PdPt2Sn6 (P-3m1), Mössbauer signal from 119Sn nuclei
functional: r2SCAN meta-GGA
average isomer shift relative to CaSnO3 or SnO2: 2.12 mm/s

Sn4(PO4)3 (P63), 119Sn Mössbauer spectrum
functional: r2SCAN meta-GGA
average isomer shift relative to CaSnO3 or SnO2: 2.98 mm/s

LuFe6Sn6 (P6/mmm), Mössbauer signal from 119Sn nuclei
functional: r2SCAN meta-GGA
average isomer shift relative to CaSnO3 or SnO2: 1.76 mm/s

Y2AuSn2 (C2/m), Mössbauer signal from 119Sn nuclei
functional: r2SCAN meta-GGA
average isomer shift relative to CaSnO3 or SnO2: 1.81 mm/s